1. trigonal UCr2O6 (P-31m, No. 162): DFT-r2SCAN bulk modulus 221 GPa
2. PbY2I2 (R-3m): r2SCAN+rVV10 bulk modulus 25 GPa
3. tetragonal Bi4MgLa2 (P-4m2, No. 115): r2SCAN+rVV10 bulk modulus 48 GPa
4. tetragonal Pd9Mn2Sc (P4/mmm, No. 123): DFT-r2SCAN bulk modulus 161 GPa
5. Bi4Te3Se3 (R3m): r2SCAN+rVV10 bulk modulus 31 GPa
6. orthorhombic In2Au8Ag (Immm, No. 71): DFT-r2SCAN bulk modulus 121 GPa
7. hexagonal Rh9La3SiB5 (P-62m, No. 189): DFT (LDA) bulk modulus 223 GPa
8. monoclinic Ni4CoW (C2/m, No. 12): DFT-r2SCAN bulk modulus 247 GPa
9. triclinic SrMgCoP2O8 (P-1, No. 2): r2SCAN+U bulk modulus 81 GPa
10. tetragonal Ti3MgC2N2 (I4/mmm, No. 139): DFT-r2SCAN bulk modulus 245 GPa
11. cubic Al5S8 (F-43m, No. 216): r2SCAN+rVV10 bulk modulus 74 GPa
12. monoclinic ordered Ga0.5Al1.5O3 (P2_1/m, No. 11): DFT-r2SCAN bulk modulus 199 GPa
13. triclinic W2ZnCuO8 (P-1, No. 2): r2SCAN+U bulk modulus 141 GPa
14. tetragonal Au4Pd4Ta (I4/mmm, No. 139): DFT-r2SCAN bulk modulus 177 GPa
15. orthorhombic Al2Ga3InSb6 (Pmm2, No. 25): DFT-r2SCAN bulk modulus 52 GPa
16. tetragonal TbB2C2 (P4/mbm, No. 127): DFT-r2SCAN bulk modulus 188 GPa
17. tetragonal In3AgTi2 (P4/mmm, No. 123): DFT-r2SCAN bulk modulus 89 GPa
18. triclinic V2AgO6 (P-1, No. 2): DFT-r2SCAN bulk modulus 98 GPa
19. triclinic V4Sc11O25 (P1, No. 1): r2SCAN+U bulk modulus 187 GPa
20. AgAuCuNbTe4 (P222): DFT-PBEsol bulk modulus 30 GPa
21. tetragonal NiRb3O2 (P4_2/mnm, No. 136): r2SCAN+rVV10 bulk modulus 33 GPa
22. Y2IrPd (Fm-3m): DFT-r2SCAN bulk modulus 118 GPa
23. Zr2RhZn (P4/mmm): DFT-r2SCAN bulk modulus 140 GPa
24. hexagonal In3Co2Hf3 (P-62m, No. 189): DFT-PBEsol bulk modulus 135 GPa